Crystal  Space group  Case  Method  Remark  Result
SrV2O6  Pnma  -  DFT-r2SCAN  -  avg. Bader charge (Sr) 1.69 e; avg. Bader charge (V) 2.29 e; avg. Bader charge (O) -1.05 e
LaOTeS2  P4/nmm, #129  -  DFT-r2SCAN  -  per-atom electron population of the occupied La(5d) states 1.2; La 5d-band center vs. E_F (occupied states) -3.57 eV; per-atom electron population of the occupied La(4f) states 0.2; La 4f-band center vs. E_F (occupied states) -2.68 eV; per-atom electron population of the occupied O(2p) states 4.7; O 2p-band center vs. E_F (occupied states) -3.09 eV
KSi2N3  Cmc21, #36  -  DFT-HSE06  -  computed direct band gap 5.49 eV; computed electronic band gap E_g with SOC included 5.05 eV
YZrLi2  Fm-3m, #225  -  DFT-PBEsol  -  θ_D from the mean sound velocity 285.4 K
GeSi  Iba2  -  DFT-PBEsol  -  cell volume per atom 19.3 Å^3/atom
NaLiInBr3  P21/m, #11  -  DFT-r2SCAN  -  r²SCAN energy gap without spin-orbit interaction 3.39 eV
Pd8Ga  I4/mmm, #139  -  GFN1-xTB (tight binding)  -  isotropic shear modulus μ (Hill approximation) 19.31 GPa; E_VRH 55.37 GPa; single-crystal elastic constant C11 177.0 GPa; single-crystal elastic constant C12 112.9 GPa; single-crystal elastic constant C13 131.8 GPa; single-crystal elastic constant C33 149.7 GPa
Cs2OsO2Br4  I4/mmm  189Os Mössbauer spectrum  r2SCAN+rVV10  -  Os Mössbauer isomer shift with respect to the ¹⁸⁹Ir source -0.51 mm/s
HfTi2O6  Pnma, #62  -  DFT-HSE06  -  computed direct band gap 4.65 eV; crystal density 6.56 g/cm³; energy above the lowest-energy combination of other phases 24 meV/atom
TaCrP  P-62m, #189  -  DFT-r2SCAN  -  maximum sphere-projected spin moment 1.69 μ_B
ErPdAs  Pnma, #62  -  DFT-r2SCAN  -  R at λ = 450 nm 44 %; R at λ = 550 nm 48 %; R at λ = 633 nm 47 %; R at λ = 650 nm 47 %
CoMn2Ti2S8  C2/m, #12  -  DFT-r2SCAN  metallic, and in good metals electrons carry most of the heat  B/G ratio 1.73; longitudinal elastic wave velocity (v_l) 5.41 km s⁻¹; shear-wave speed c_s 3.09 km s⁻¹; mean sound velocity v_m 3.43 km s⁻¹; Debye temp. 393 K; minimum phonon thermal conductivity 0.95 W m-1 K-1